Simulation summary

Compound & Space group & System & Theory & Remark & Result \\
\hline
zinc selenite & Pnma & - & r²SCAN & - & highest phonon frequency ω_max 798 1/cm; highest zone-center longitudinal optical phonon frequency 798 1/cm; first moment of the normalized phonon density of states 339 1/cm; Debye temperature θ_D from the average phonon frequency 650 K; largest gap in the vibrational density of states (VDOS) 126 1/cm; zero-point energy 63.1 meV atom⁻¹ \\
Sr₄InSi₃ & Pmm2 & - & r²SCAN & - & elastic modulus c44 27.4 GPa; elastic modulus c55 28.0 GPa; elastic modulus c66 41.0 GPa \\
BeSiAsP & Cc & - & r2SCAN+SOC & - & S (undoped, τ ∝ 1/DOS, 600 K) 6 uV/K; S (undoped, τ ∝ 1/DOS, 900 K) -69 uV/K \\
In₂SeS & Pmn2₁ & - & r2SCAN+rVV10 & - & theoretical density 5.64 g cm⁻³; energy relative to competing phases 14 meV atom⁻¹; E_coh per atom 3.43 eV per atom \\
Zr₂ZnN & P6₃/mmc & neutral vacancy on the Zn sublattice, 32 atoms/cell & GGA-PBEsol & - & mean density of states in a window of roughly ±0.4 eV centred on E_F 0.571 states/eV per atom \\
MgPd₆Au & P4/mmm & - & r²SCAN & - & modulus of elasticity in shear 46.1 GPa; Young modulus 126 GPa; transverse contraction ratio 0.37; theoretical density 11.6 g cm⁻³; bulk modulus B 161 GPa; universal anisotropy 1.5 \\
CdI2-type titanium ditelluride & - & - & r2SCAN, with independent particles & - & k (film, λ = 248 nm) 2.06; film n at 248 nm 1.58 \\
SrNiCuAl₅ & Imm2 & - & r²SCAN & - & partial DOS of Sr 4d states at E_F per eV and Sr atom 0.26; partial DOS of Ni 3d states at E_F per eV and Ni atom 0.29; partial DOS of Cu 3d states at E_F per eV and Cu atom 0.063; partial DOS of Al 3p states at E_F per eV and Al atom 0.23 \\
amorphous ZnSnO₃ & - & O self-interstitial & HSE06 & this method missed its lab check; a learned potential made the glass; often inside a band & 1σ site-to-site variation in the vertical trap level above E_V, charge state change +1 to 0 0.36 eV; 1σ site-to-site variation in the vertical trap level above E_V, charge state change -1 to -2 0.29 eV \\
NaGaTe₂ & I4/mcm & - & r2SCAN+rVV10 & - & V_zz(Na) 0.28 ×10²¹ V/m²; quadrupole asymmetry parameter for sodium 0.01; absolute value of eQV_zz/h at the sodium nucleus 0.703 MHz; highest ν_NQR(Na) 0.352 MHz; V_zz(Ga) -0.85 ×10²¹ V/m²; quadrupole asymmetry parameter for gallium 0.00 \\
MgSeO₃·2H₂O & P2₁/c & (010) face, top layer H (out of OH), then H, O (out of MgSeOH), O, O, MgSeH (out of MgSeOH), O, O (out of OH) and H, from the bulk band edges & HSE06 & - & surface electron affinity 1.60 eV \\
BiSnBS₄ & P2₁ & absolute temperature 300 K & r2SCAN+rVV10 & - & frequency at which the normalised accumulated lattice thermal conductivity for 100 nm crystallites reaches 50% 30 1/cm; frequency at which the normalised accumulated lattice thermal conductivity for 100 nm crystallites reaches 90% 235 1/cm \\